Simulation summary

Pa-3 ZnSe2 (110)/Pnma LaYO3 (001) junction
functional: r2SCAN+rVV10
work of separation (WoS): 1.34 J/m2
shortest nearest-neighbor distance across the interface: 1.92 Å

Cmcm Sr2Ta2O7 (010)/Im-3 IrP3 (110) junction
functional: r2SCAN+rVV10
work of separation (WoS): 0.931 J/m2
shortest nearest-neighbor distance across the interface: 2.18 Å
interface dipole barrier: -0.421 eV

Al-terminated Ti2AlC (0001)–Bi (0001) interface
functional: r2SCAN+rVV10
interfacial cleavage energy: 0.780 J/m2
W_adh (upper limit 2 × metal surface energy): 0.622 J/m2
contact angle: 0 degrees
interlayer distance at the interface: 2.58 Å

P63/mmc Hf (0001)/P63/mmc LiO (0001) junction
functional: r2SCAN+rVV10
remark: this method failed a lab check: work of separation
work of separation (WoS): 10.8 J/m2

P-62m Pd2Si (11-21)/Pnma Ni2Si (001) junction
functional: r2SCAN+rVV10
work of separation (WoS): 3.17 J/m2
shortest nearest-neighbor distance across the interface: 2.23 Å
ΔΦ (Pd2Si relative to Ni2Si): 0.33 eV

Fd-3m PrMg2 (100)/P-4m2 Si3Ge (110) [diamond structure (100)] junction
functional: r2SCAN+rVV10
remark: this method failed a lab check: work of separation
work of separation (WoS): 2.34 J/m2

P3121 GeO2 (10-11)/Pnma GaO2H (100) junction
functional: r2SCAN+rVV10
work of separation (WoS): 1.18 J/m2
shortest nearest-neighbor distance across the interface: 0.983 Å
interface dipole barrier: 1.23 eV

P4/nmm SrHBr (001)/P-3m1 CaO2H2 (0001) junction
functional: r2SCAN+rVV10
work of separation (WoS): 0.195 J/m2
shortest nearest-neighbor distance across the interface: 2.64 Å
interface dipole barrier: 0.101 eV

P63/mmc InGaO3 (0001)/Fm-3m Li2Se (110) junction
functional: r2SCAN+rVV10
work of separation (WoS): 1.49 J/m2
shortest nearest-neighbor distance across the interface: 1.92 Å
interface dipole barrier: 0.03 eV

Pm-3n V3Sn(110) on F-43m ZnSe(110)
functional: r2SCAN+rVV10
remark: this method failed a lab check: work of separation
work of separation (WoS): 2.59 J/m2

F-43m AgI (110)/I41/amd HfSiO4 (101) junction
functional: r2SCAN+rVV10
work of separation (WoS): 0.596 J/m2
shortest nearest-neighbor distance across the interface: 2.34 Å
interface dipole barrier: 0.753 eV

I4/mmm Mn3Ga (001)/P31c Si3N4 (10-10) junction
functional: r2SCAN+rVV10
remark: this method failed a lab check: work of separation
work of separation (WoS): 2.77 J/m2

Pmmn Ag3Sn (100)/Im-3m Fe (110) junction
functional: r2SCAN+rVV10
work of separation (WoS): 2.81 J/m2
shortest nearest-neighbor distance across the interface: 2.57 Å
ΔΦ (Ag3Sn relative to Fe): -0.50 eV

C2/c LaNbO4(22-1) on Pnma YF3(101)
functional: r2SCAN+rVV10
work of separation (WoS): 1.45 J/m2
shortest nearest-neighbor distance across the interface: 2.19 Å
interface dipole barrier: -0.23 eV

I4/mmm Ba2ZnN2 (101)/I4/mmm Pr2O2Te (101) junction, lattice match 2
functional: r2SCAN+rVV10
work of separation (WoS): 1.40 J/m2
shortest nearest-neighbor distance across the interface: 2.40 Å
interface dipole barrier: -1.22 eV

P63/mmc MoSe2 (0001)/P-3m1 SnSe2 (0001) junction
functional: r2SCAN+rVV10
work of separation (WoS): 0.272 J/m2
shortest nearest-neighbor distance across the interface: 3.57 Å
interface dipole barrier: -0.202 eV